{"compound": "Mg5PdAu2Sn2", "space_group": "P4/mbm, tetragonal", "method": "DFT (r2SCAN)", "average QTAIM atomic volume of Mg [Å3]": 6.8, "average QTAIM atomic volume of Pd [Å3]": 36.9, "average QTAIM atomic volume of Au [Å3]": 33.2, "average QTAIM atomic volume of Sn [Å3]": 32.9}
{"compound": "Ca3AlN3", "space_group": "P21/c, monoclinic", "method": "DFT (r2SCAN)", "constant-volume specific heat capacity at 298 K [J/(g K)]": 0.725}
{"compound": "Ba3As2S8", "space_group": "P-3m1, trigonal", "method": "r2SCAN+rVV10 shifted to the HSE06 gap", "long-wavelength refractive index": 2.29, "electronic contribution to the dielectric constant": 5.23, "n(589 nm)": 2.40, "optical birefringence (λ → ∞)": 0.032, "birefringence at a wavelength of 589 nm": 0.008, "lowest photon energy with direct absorption coefficient α_dir ≥ 1 μm⁻¹ [eV]": 2.68}
{"compound": "In5GaSb6", "space_group": "P3m1, trigonal", "method": "PET-MAD-S 1.6 (machine-learned potential)", "second-order elastic constant C44 [GPa]": 16.58, "Poisson's ratio (Voigt–Reuss–Hill average)": 0.295, "HV (empirical estimate) [GPa]": 3.152, "longitudinal acoustic velocity (polycrystalline average) [km/s]": 3.581, "polycrystalline shear wave velocity [km/s]": 1.931, "Debye temperature from elastic wave velocities [K]": 198.1}